crystal & space group & method & remark & result \\
\hline
ScYSi₂O₄N₂ & P-1 & r²SCAN & - & volume of the unit cell (30 atoms) 372.9 Å³; volume per atom 12.43 Å³ \\
RbNCO & R3m & GGA-PBEsol & - & volume of the unit cell (hexagonal axes, 12 atoms) 271.7 Å³ \\
AlCu₃Ni₄ & I4/mmm & r²SCAN & - & volume of the unit cell 176.8 Å³; number of atoms in the cell 16 \\
Ca₄N₂Se & Cmcm & GGA-PBEsol & - & volume of the unit cell (28 atoms) 540.6 Å³ \\
CoO (cobalt monoxide) & C2/m & r²SCAN+U & - & volume of the unit cell 232.8 Å³; number of atoms in the cell 24 \\
CrAu₂F₆ & P4₂/mnm & PBE+U & - & volume of the unit cell (Z = 2) 275.4 Å³; volume per atom 15.30 Å³ \\
InNaCs₂I₄ & P2/m & GGA-PBEsol & - & volume of the unit cell (8 atoms) 362.4 Å³ \\
CsCl-type CuSc & - & GGA-PBEsol & - & volume of the unit cell 33.16 Å³; number of atoms in the cell 2 \\
orthorhombic antiperovskite Ba₃GeO & - & r²SCAN+D3(BJ) & - & volume of the unit cell (Z = 4) 611.3 Å³ \\
Ag₂Mg & C2/m & EAM (force field) & doubtful: it relaxed to a cell whose proportions differ from the given one's by over 8% & volume of the unit cell (12 atoms) 223.5 Å³ \\
Al₂Zn₁₂Ni₁₅As₂ & C2/m & r²SCAN & - & volume of the unit cell 746.5 Å³; number of formula units Z 2; volume per atom 12.04 Å³ \\
GaTa & P2₁/m & LDA & - & volume of the unit cell 62.87 Å³; number of formula units Z 2 \\